DFT results

We ran r²SCAN+rVV10 on cubic Fe(110) grown on tetragonal PdHg(110), lattice match 3 and found that its work of separation is 3.08 J/m², its shortest distance across is 2.47 Å and its contact potential is 0.348 eV.